DFT (r2SCAN) gives cubic VPt3 (Pm-3m) a unit cell volume (Z = 1) of 59.23 Å³.
DFT (r2SCAN) predicts that monoclinic MnSi2 (C2/m) has a unit cell volume (12 atoms) of 141.5 Å³.
DFT-PBEsol gives monoclinic TaNbN (P21/m) a unit cell volume (6 atoms) of 79.98 Å³.
DFT (r2SCAN) predicts that L13 Pt3Cu has a unit cell volume (Z = 2) of 115.8 Å³.
DFT (r2SCAN) gives rhombohedral Mg2Cu3Zn (R-3m) a unit cell volume (hexagonal axes, 18 atoms) of 259.7 Å³.
Stillinger-Weber (force field) gives monoclinic Zn2Hg3S2Te3 (Cm) a unit cell volume of 547.1 Å³, a number of formula units Z of 2 and a volume per atom of 27.35 Å³.
DFT (r2SCAN) predicts that A-type Lu2O3 (P-3m1) has a unit cell volume (Z = 1) of 63.39 Å³ and a volume per atom of 12.68 Å³.
DFT (r2SCAN) gives trigonal CuIn3Si2 (P-3m1) a unit cell volume of 1596 Å³ and a number of formula units Z of 12.
r2SCAN+rVV10 gives Y(CO3)(OH)·H2O (Cc) a unit cell volume (Z = 4) of 382.4 Å³.
DFT (r2SCAN) gives CsSnI2Br (Pmmm) a unit cell volume (Z = 1) of 221.3 Å³.
DFT (r2SCAN) gives rhombohedral Sc3IrO (R-3c) a unit cell volume (hexagonal axes, 30 atoms) of 485.7 Å³ and a volume per atom of 16.19 Å³.
r2SCAN+rVV10 predicts that trigonal Sc5SnB8Sb (P3m1) has a unit cell volume of 190.7 Å³, a number of atoms in the cell of 15 and a volume per atom of 12.71 Å³.
MS-PBEl gives tetragonal TiAuGa2 (P4/mmm) a unit cell volume (4 atoms) of 63.42 Å³.
hybrid DFT (HSE06) predicts that trigonal SrMg2P2O8 (P-3) has a unit cell volume of 186.9 Å³ and a number of atoms in the cell of 13.
SevenNet-l3i5 (machine-learned potential) predicts that monoclinic Y5B (C2/m) has a unit cell volume (12 atoms) of 336.5 Å³.
SevenNet-0 (machine-learned potential) gives cubic ZrNbCl6 (Fm-3m) a unit cell volume (32 atoms) of 990.9 Å³.